DFT results

compound	symmetry	system	method	remark	result
YWN3	C2/c	Tm on Y's site, site 4e at 0 0.09 0.25	r2SCAN with HSE06 band edges	-	number of unpaired spins in the +1 charge state (4f electrons not counted) 1; number of unpaired spins in the 0 charge state (4f electrons not counted) 0.00
SmRbO<sub>2</sub>	R-3m, No. 166	Rb-on-Sm antisite defect (Rb<sub>Sm</sub>)	r2SCAN with HSE06 band edges	further charges may be stable	number of unpaired spins in the -1 charge state (4f electrons not counted) 1; number of unpaired spins in the -2 charge state (4f electrons not counted) 0.00
γ-lithium metaborate	-	Gd substituting for Li (Gd<sub>Li</sub>)	r2SCAN with HSE06 band edges	-	number of unpaired spins in the +2 charge state (4f electrons not counted) 0.00; number of unpaired spins in the 0 charge state (4f electrons not counted) 0.00; number of unpaired spins in the -1 charge state (4f electrons not counted) 1; number of unpaired spins in the -2 charge state (4f electrons not counted) 0.00; number of unpaired spins in the -3 charge state (4f electrons not counted) 1; number of unpaired spins in the -4 charge state (4f electrons not counted) 0.00
ScY<sub>3</sub>O<sub>6</sub>	Ia-3, No. 206	Pm substituting for Y (Pm<sub>Y</sub>)	r2SCAN with HSE06 band edges	-	number of unpaired spins in the 0 charge state (4f electrons not counted) 0.00; number of unpaired spins in the -1 charge state (4f electrons not counted) 1; number of unpaired spins in the -2 charge state (4f electrons not counted) 0.00
Pr<sub>2</sub>O<sub>2</sub>Te (praseodymium oxytelluride)	I4/mmm, No. 139	Pr self-interstitial (Pr<sub>i</sub>)	r2SCAN with HSE06 band edges	-	number of unpaired spins in the +3 charge state (4f electrons not counted) 0.00; number of unpaired spins in the +2 charge state (4f electrons not counted) 1; number of unpaired spins in the +1 charge state (4f electrons not counted) 2; number of unpaired spins in the -1 charge state (4f electrons not counted) 2
YBO<sub>2</sub>Se	Cmc2<sub>1</sub>, No. 36	Er substituting for Y (Er<sub>Y</sub>)	r2SCAN with HSE06 band edges	-	number of unpaired spins in the +1 charge state (4f electrons not counted) 1; number of unpaired spins in the 0 charge state (4f electrons not counted) 0.00